Computed values

Ba₂LaO₆Ru in #2 | r2SCAN+D3(BJ)-ATM (remark: not the ground state) | unit cell volume (Z = 1) 155.9 Å³
O₆SbSr₂Y in #225 | r2SCANh | volume of the unit cell 568.8 Å³ | number of formula units Z 4
Cu₆Si₂Y in #123 | DFT (r2SCAN) | unit cell volume 124.2 Å³ | number of atoms in the cell 9 | volume per atom 13.80 Å³
C₅Nb₂Ta₂Ti in #160 | SevenNet-l3i5 (machine-learned potential) | unit cell volume (hexagonal axes) 333.7 Å³ | number of atoms in the cell 30
Al₂Br₆DyP in #13 | r2SCAN+rVV10 | cell volume 1250 Å³ | number of atoms in the cell 40 | volume per atom 31.25 Å³
BiLiOSe in #129 | SevenNet-l3i5+D3(BJ) (machine-learned potential) | cell volume V (Z = 2) 139.1 Å³
Heusler AlFe₂V | DFT (LDA) | cell volume V (Z = 4) 173.9 Å³
Li₂NbO₆Ta in #5 | DFT-PBE | unit-cell volume 250.8 Å³ | number of formula units Z 2
SnZr₃ in #221 | DFT-PBEsol | volume of the conventional unit cell (Z = 1) 85.93 Å³
O₂SiTi₂ in #119 | DFT (LDA) | unit cell volume (10 atoms) 150.0 Å³ | volume per atom 15.00 Å³
AlCu₂Ru in #123 | DFT-PBE | unit-cell volume 52.10 Å³ | number of atoms in the cell 4
Bi₂Cd₅ in #166 | r2SCAN+D4 | cell volume V (hexagonal axes) 526.7 Å³ | number of atoms in the cell 21 | volume per atom 25.08 Å³